First-principles data

N₂O₂S₂Se in C2/c, No. 15 (pressurized to 1 GPa) was studied in r2SCAN+D3(BJ), where its first-shell Se bond distance (max.) equals 1.812 Å and its dilatation ΔV/V equals -6.301 %.